First-principles data

## FeCo2 in Cmcm
r²SCAN + SOC results
magnetic anisotropy energy: 0.025 meV per magnetic atom
magnetic anisotropy field: 0.39 T
magnetic hardness parameter: 0.29
bound on the energy product: 589 kJ/m³
spin magnetisation: 2.30 T